Q: What does r2SCAN+SOC give for tetragonal Mn-Fe-Pt compound Mn6FePt in P4/mmm?
A: The net spin magnetization is 1.02 T.

Q: What does r2SCAN+rVV10 give for Cu2SiTe3 in Cc?
A: The E_form is -0.1 eV per atom.

Q: What does r2SCAN give for hexagonal Hf4ZnPN2 in P-6m2?
A: The N(EF) with SOC is 0.22 per eV per atom and the cohesive energy Ec including the spin-orbit interaction is 6.11 eV per atom.

Q: What does r2SCAN give for monoclinic Y-Au-In compound Y3AuIn3 in C2/m?
A: The unscreened plasma frequency is 2.36 eV, the rms band velocity at the Fermi level is 3.54 ×10⁵ m/s, the interconnect figure of merit ρλ is 34.3 ×10⁻¹⁶ Ω m², the minimum plasma energy ħω_p is 1.79 eV, the ωp,max is 3.11 eV and the product of resistivity and electron mean free path along the most favourable axis is 21.9 ×10⁻¹⁶ Ω m².

Task: estimate the r2SCAN result for orthorhombic lanthanum cobalt tin carbide (La2Co2SnC) in Immm.
Answer: avg. Bader charge (La) 1.46 e, avg. Bader charge (Co) -0.41 e, avg. Bader charge (Sn) -0.77 e and avg. Bader charge (C) -1.33 e

Task: estimate the PBEsol+DMFT result for monoclinic BaVAs2O8 in C2/m (at p = 5 GPa).
Answer: max. long-lived d moment (PM state) 0.982 μB and largest instantaneous d-electron local moment 1.525 μB

Task: estimate the r2SCAN+rVV10 shifted to the HSE06 gap result for triclinic C10H5ClO3 in P-1.
Answer: direct optical absorption onset E_onset at 1 μm⁻¹ 4.47 eV, calculated absorption onset relative to the band gap 0.61 eV, direct optical absorption onset E_onset at 10 μm⁻¹ 4.71 eV, 589 nm absorption coefficient due to k-conserving transitions 0.00 per μm and ideal solar conversion efficiency of a 0.5 micron thick PV cell without phonon-assisted absorption 0.0 %

Task: estimate the optB88-vdW result for a D03 Ta3W(110) slab (thickness t = 9.2 Å).
Answer: electronic DOS in a window of about ±0.2 eV centered on the Fermi energy 1.017 states/eV per atom

Q: What does r2SCAN give for YSb on InP(110)?
A: The interfacial energy is -0.41 J/m2.

Q: What does r2SCAN give for tetragonal Y-Sc-Mg compound YSc2Mg in P4/mmm?
A: The E_form is 0.0 eV per atom.

Q: What does HSE06 give for tetragonal barium lutetium oxide (Ba3Lu2O7) in I4/mmm (at p = 3 GPa)?
A: The electronic DOS in a window of about ±0.4 eV centered on the Fermi energy is 0.610 states/eV per atom.

Q: What does r2SCAN give for CaC2-III?
A: The first-neighbor distance r(C–C) is 1.25 angstrom and the Ca–C nearest-neighbor distance is 2.56 angstrom.

Q: What does PET-OMAD-S (machine-learned potential) give for orthorhombic SrCuO2 ((010) in-plane biaxial strain of -1%)?
A: The min. optical phonon freq. at Γ (imag. as negative) is 82.32 cm⁻¹.

Q: What does r2SCAN give for antiperovskite Mg3BiN (remark: without LO-TO splitting)?
A: The highest phonon wavenumber at q = 0 (without LO–TO splitting) is 418 cm⁻¹.

Task: estimate the r2SCAN+U+rVV10 result for triclinic zinc manganese indium bromide (ZnMnIn2Br6) in P1.
Answer: E_form -0.9 eV per atom

Q: What does r2SCAN give for hexagonal iron boride (Fe7B3) in P6_3mc (remark: metallic, and in good metals electrons carry most of the heat)?
A: The bulk-to-shear modulus ratio is 2.22, the longitudinal wave speed cL is 6.82 km s⁻¹, the sound velocity vT (shear mode) is 3.62 km s⁻¹, the mean sound velocity vm is 4.04 km s⁻¹, the Debye characteristic temperature is 567 K and the minimum lattice thermal conductivity is 1.7 W/m·K.